Computed values

[r2SCAN] Ba3Ga4O9 [P-1], (100) surface plane, outermost layer O, subsurface Ba, Ba, O and O, from the bulk band edges: valence band maximum below the vacuum level = 5.04 eV
[HISS] InSbSe3 [Cmc21], sheet, 1 layer: valence band maximum below the vacuum level = 5.65 eV
[HSE06] O7SbY3 [Cmcm], (110) surface plane, outermost layer half a plane of O, subsurface 3 O, from the bulk band edges: valence band maximum below the vacuum level = 7.78 eV
[HSE06] BeZnS2 [Cm], (11-20) surface, 3.6 Å film: valence band maximum below the vacuum level = 7.27 eV